[r2SCAN-L] L21 MnCo2Ge: cell volume V (16 atoms) = 185.8 Å³, volume per atom = 11.61 Å³
[r²SCAN] tetragonal In4 Mg15 Sn1 (P4/mmm, no. 123): cell volume V = 444.0 Å³, number of formula units Z = 1
[r²SCAN] tetragonal Ir1 Te2 Th3 (P4/mmm, no. 123): cell volume V (6 atoms) = 161.7 Å³, volume per atom = 26.95 Å³
[HSE06] monoclinic Ta6 Te1 (C2/c, no. 15): cell volume V = 546.8 Å³, number of formula units Z = 4
[PET-OMat-S (machine-learned potential)] tetragonal Al4 Co1 Ir5 (P4/mmm, no. 123): cell volume V (10 atoms) = 136.0 Å³
[HSE06] trigonal Co2 Ru1 Si4 W2 (P3m1, no. 156): cell volume V = 128.1 Å³, number of formula units Z = 1
[r2SCAN+rVV10] triclinic Al1 Be1 O6 Re1 (P1, no. 1): cell volume V (Z = 2) = 216.0 Å³
[PBEsol] orthorhombic Ir1 Ni1 Si3 W1 (Pmm2, no. 25): cell volume V = 90.01 Å³, number of formula units Z = 1
[PBEsol] rhombohedral Ba2 Cu2 Rh1 (R-3m, no. 166): cell volume V (hexagonal axes) = 448.4 Å³, number of formula units Z = 3
[MACE-MPA-0+D3(BJ) (machine-learned potential)] antifluorite sodium telluride: cell volume V (12 atoms) = 365.1 Å³, volume per atom = 30.42 Å³
[WC] orthorhombic Ba1 Cr1 S1 Te1 (Pmm2, no. 25): cell volume V = 222.6 Å³, number of atoms in the cell = 8
[PET-OMat-S (machine-learned potential)] tetragonal manganese gallium selenide (I-42m, no. 121): cell volume V = 357.6 Å³, number of formula units Z = 2
[r2SCAN+U] tetragonal bismuth cobaltite (P4mm, no. 99): cell volume V = 66.00 Å³, number of formula units Z = 1
[r²SCAN] CuCl (P63): cell volume V (16 atoms) = 469.0 Å³
[PET-OMAD-S+D3(BJ) (machine-learned potential)] Ca3In3Sn2VO14 (P321): cell volume V (23 atoms) = 317.3 Å³
[PBEsol] tetragonal Mg1 Sc2 Sn1 (P4/mmm, no. 123): cell volume V (4 atoms) = 86.31 Å³, volume per atom = 21.58 Å³